With r2SCAN meta-GGA, we obtain for tetragonal Ca2Ir3PtGa4 (space group P-4m2, no. 115) a resistivity times mean free path along worst axis of 28.1 ×10⁻¹⁶ Ω m². Calculations on hexagonal Mg2RhGe (space group P6_3/mmc, no. 194) with r2SCAN meta-GGA yield a resistivity times mean free path along worst axis of 115 ×10⁻¹⁶ Ω m². With r2SCAN meta-GGA, we obtain for CaIr3Ga4 (space group P4/mmm) a resistivity times mean free path along worst axis of 18.0 ×10⁻¹⁶ Ω m². Calculations on NbPd2Ag (space group P4/mmm) with r2SCAN meta-GGA yield a resistivity times mean free path along worst axis of 12.2 ×10⁻¹⁶ Ω m². With r2SCAN meta-GGA, we obtain for orthorhombic Ca2Au4Al5 (space group Fmmm, no. 69) a resistivity times mean free path along worst axis of 32.4 ×10⁻¹⁶ Ω m². With r2SCAN meta-GGA, we obtain for monoclinic La3PtIn (space group C2/m, no. 12) a resistivity times mean free path along worst axis of 36.4 ×10⁻¹⁶ Ω m². Calculations on orthorhombic NaLi2In6 (space group Immm, no. 71) with r2SCAN meta-GGA yield a resistivity times mean free path along worst axis of 46.9 ×10⁻¹⁶ Ω m². Calculations on orthorhombic Nb2Co2Ni (space group Immm, no. 71) with r2SCAN meta-GGA yield a resistivity times mean free path along worst axis of 17.7 ×10⁻¹⁶ Ω m². Calculations on hexagonal Sc6MoBi2 (space group P-62m, no. 189) with r2SCAN meta-GGA yield a resistivity times mean free path along worst axis of 149 ×10⁻¹⁶ Ω m². With r2SCAN meta-GGA, we obtain for tetragonal Ba2Au3Ga4Al (space group P-4m2, no. 115) a resistivity times mean free path along worst axis of 36.1 ×10⁻¹⁶ Ω m². With r2SCAN meta-GGA, we obtain for orthorhombic Pt5Zn2Ge (space group Pbam, no. 55) a resistivity times mean free path along worst axis of 40.4 ×10⁻¹⁶ Ω m². Calculations on TiPt3Zn2 (space group P-3m1) with r2SCAN meta-GGA yield a resistivity times mean free path along worst axis of 15.8 ×10⁻¹⁶ Ω m². Calculations on orthorhombic Ba4Al3Si (space group Pmm2, no. 25) with r2SCAN meta-GGA yield a resistivity times mean free path along worst axis of 192 ×10⁻¹⁶ Ω m². Calculations on hexagonal NbCoRu (space group P6_3/mmc, no. 194) with r2SCAN meta-GGA yield a resistivity times mean free path along worst axis of 13.0 ×10⁻¹⁶ Ω m². With r2SCAN meta-GGA, we obtain for orthorhombic AuSn3As2 (space group Immm, no. 71) a resistivity times mean free path along worst axis of 13.9 ×10⁻¹⁶ Ω m². Calculations on scheelite-type EuMoO4 with r2SCAN meta-GGA yield a resistivity times mean free path along worst axis of 669 ×10⁻¹⁶ Ω m² and a spin polarisation of current of 100 %.